Calculated properties

LaNi$_3$B [Imma, No. 74] | r2SCAN | resistivity times mean free path along worst axis: 34.5 ×10⁻¹⁶ Ω m²
Hf4SiC2 [Cmcm] | r2SCAN | resistivity times mean free path along worst axis: 29.5 ×10⁻¹⁶ Ω m²